Simulation summary

| Formula | Symmetry | Method | Highest LO frequency of the IR-active modes [1/cm] |
|---|---|---|---|
| K3Cu3P2 | R-3m, No. 166 | r2SCAN meta-GGA | 384 |